crystal  space group  theory  result
SeICl  P1  r2SCAN+rVV10  electron DOS mass mde 1.7 m₀; effective density of states in the conduction band at 300 K 5.6e+19 per cm³; CB1–CB2 separation 1.06 eV; hole effective mass 0.99 m₀; m*_DOS,h 1.3 m₀; effective valence band density of states (300 K) 3.6e+19 per cm³
Sr2MnAlO5  Ima2  r2SCAN+U  electron DOS mass mde 1.7 m₀; effective density of states in the conduction band at 300 K 5.3e+19 per cm³; energy distance to the next-lowest conduction band with the same spin orientation 2.47 eV; hole effective mass 4.8 m₀; m*_DOS,h 7.9 m₀; effective valence band density of states (300 K) 5.6e+20 per cm³
Cr2SnTeO8  Cmmm  r2SCAN+U  electron DOS mass mde 0.65 m₀; effective density of states in the conduction band at 300 K 1.3e+19 per cm³; energy distance to the next-lowest conduction band with the same spin orientation 1.41 eV; hole effective mass 11 m₀; m*_DOS,h 13 m₀; effective valence band density of states (300 K) 1.2e+21 per cm³
Ca2B6O11  P21/c  r2SCAN meta-GGA  electron DOS mass mde 0.67 m₀; effective density of states in the conduction band at 300 K 1.4e+19 per cm³; CB1–CB2 separation 0.46 eV; hole effective mass 4.3 m₀; m*_DOS,h 6.7 m₀; effective valence band density of states (300 K) 4.3e+20 per cm³